Sr3AcMn2O8 [Amm2] / r²SCAN+U / net magnetic moment 7.0 μB per formula unit
2H-CuAlO2 [P63/mmc] / r²SCANh / net magnetic moment 0.00 μB per formula unit
MnSnSe3 [R3] / PBEsol (remark: another spin order may be lower) / net magnetic moment 3.47 μB per formula unit
calcium tellurate [Pbcn] / r2SCAN / net magnetic moment 0.00 μB per formula unit
Pd6PbSn [P4/mmm] / r2SCAN / net magnetic moment 0.00 μB per formula unit
KCu2ZnH5 [I4/mcm] / r2SCAN / net magnetic moment 0.00 μB per formula unit
Mn2VO4 [C2/m] / HISS (remark: not the ground state) / net magnetic moment 11.00 μB per formula unit
Y2MnNi4P3 [P-4m2] / HSE06 (remark: other calculations of this phase find no net moment) / net magnetic moment 4.28 μB per formula unit
Be2H(NH2)Br2 [C2] / r²SCAN+rVV10 / net magnetic moment 0.00 μB per formula unit
CsPbVI6 [P1] / r²SCAN+U+rVV10 / net magnetic moment 2.00 μB per formula unit
Hf4B2O [P-3m1] / r2SCAN / net magnetic moment 0.00 μB per formula unit
Ti2FeOs [Fm-3m] / r2SCAN / net magnetic moment 0.00 μB per formula unit
GdCu2Ge2 [I4/mmm] / PBEsol (remark: other calculations of this phase find no net moment) / net magnetic moment 6.97 μB per formula unit
Hf2Ni3Si4 [Cmce] / r2SCAN / net magnetic moment 0.00 μB per formula unit
PtFeCo3Ni3 [C2/m] / PBEsol (remark: another spin order may be lower) / net magnetic moment 9.93 μB per formula unit
HoMoN2 [Pnma] / r2SCAN (remark: 4f moments left out) / net magnetic moment 0.00 μB per formula unit
Zn5Sn3VN9 [P21] / r2SCAN / net magnetic moment 0.00 μB per formula unit
Ti2MnGa [P4/mmm] / r2SCAN / net magnetic moment 0.00 μB per formula unit
Ca2CoZnN [P4/mmm] / r2SCAN / net magnetic moment 0.00 μB per formula unit
Pb2Se11 [P2_12_12] / r²SCAN+rVV10 / net magnetic moment 0.00 μB per formula unit
CoAlSi6 [R-3] / r2SCAN / net magnetic moment 0.00 μB per formula unit
Ti2SiCrC4 [P3m1] / HSE06 (remark: another spin order may be lower) / net magnetic moment 2.0 μB per formula unit
CaPbLu2O5 [P21/m] / r2SCAN / net magnetic moment 0.00 μB per formula unit
MnCo2NiPt4 [Fmm2] / PBEsol (remark: another spin order may be lower) / net magnetic moment 9.47 μB per formula unit